DFT results

Within DD-RSH-CAM, a substitutional N impurity at the O site in monoclinic double perovskite Sr2InNbO6 (4e site (0.19, 0.21, 0.46)) (remark: further charges may be stable) is found to have a (+3/+2) level relative to the valence band maximum of 2.27 eV, a (+3/+2) level's depth below the conduction band minimum of 4.27 eV, a (+2/0) level relative to the valence band maximum of 2.68 eV, a (+2/0) level's depth below the conduction band minimum of 3.85 eV, a (0/-1) level relative to the valence band maximum of 2.79 eV and a (0/-1) level's depth below the conduction band minimum of 3.75 eV. NbFeRuAl (No. 216) was studied in r2SCAN meta-GGA, where its computed Eg^dir equals 0.25 eV. Within r2SCAN meta-GGA, Ag5Al2F12 (No. 12) is found to have an n-type DOS effective mass of 8.6 m_e, a Nc at room temperature of 6.4e+20 cm⁻³, a ΔE to next CB (same spin) of 1.32 eV, a mh* of 16 m_e, a mdh* of 9.5 m_e and a hole effective density of states (Nv) at room temperature of 7.4e+20 cm⁻³. calcite-type FeBO3 was studied in HSE06 hybrid DFT, where its max abs(m) in Fe atomic spheres equals 4.10 μB. As measured, it has an ordered moment of 4.7 μB (for Fe, 77 K). Within r²SCAN+U, mullite-type YMn2O5 (at 600 kelvin) is found to have a median free path ℓ of the phonons that carry heat of 26 nm, a median group velocity of heat-carrying phonons of 3.8 km s⁻¹ and a median τph (heat carriers) of 5.5 ps. Ta2O5 (No. 55) was studied in r2SCAN meta-GGA, where its ε_inf equals 3.65, its ionic dielectric constant ε_ion equals 9.02, its optical refractive index equals 1.91, its optical anisotropy Δn equals 0.205, its below-bandgap Fresnel reflectance equals 0.098 and its electronic polarizability αe equals 13.5 Å³ per formula unit. When Ta2O5 (phase not stated) is measured, the electronic permittivity is 4.8 and the refractive index is 2.24 (single crystal, at 514.5 nm). Within r²SCAN+SOC, RaMnO2 (No. 152) is found to have a magnetocrystalline anisotropy coefficient of 0.12 MJ/m³ and a magnetic anisotropy energy (MAE) of 0.054 meV per magnetic atom. Ra2GdTaO6 (No. 225) was studied in r2SCAN meta-GGA, where its 5d orbital population per Gd atom (occupied states) equals 1.3, its mean energy of the filled gadolinium 5d states measured from the valence band edge equals -2.43 eV, its 4f orbital population per Gd atom (occupied states) equals 7.1, its mean energy of the filled gadolinium 4f states measured from the valence band edge equals -1.95 eV, its 5d orbital population per Ta atom (occupied states) equals 2.4 and its mean energy of the filled tantalum 5d states measured from the valence band edge equals -3.15 eV. Y4Ru3 (No. 217) was studied in r2SCAN meta-GGA, where its wavelength at the reflectance minimum equals 480 nm and its reflectance R(λ_dip) equals 43 %. ordered Sn0.25Ge0.75S (No. 6) was studied in r²SCAN+rVV10 shifted to the HSE06 gap, where its principal refractive index at 589 nm (20° from a) equals 3.95, its real part of the refractive index for E ∥ b at 589 nm equals 4.01 and its index of refraction at 589 nm for light polarized 20° from the c-axis equals 4.18. CuMgGeO4 (Imma) was studied in r2SCAN meta-GGA, where its hull distance equals 66 meV/atom, its E_coh equals 4.81 eV atom⁻¹ and its density equals 5.12 g/cm3. Within PET-MAD-S 1.6 (machine-learned potential), ScInAl2N4 (P2/m) (at 6 GPa) is found to have a cell volume per atom of 9.8 Å³/atom.